When CrVSiO4F (C2/c, No. 15) is calculated with a test of r2SCAN's magnetic order (no splitting calculated) (remark: not an altermagnet), the average altermagnetic splitting ⟨ΔE⟩ from HSE06 is 0.000 eV.